TM predicts that WMo3C4 (Pmm2, No. 25) has a V/N of 10.3 Å3/atom.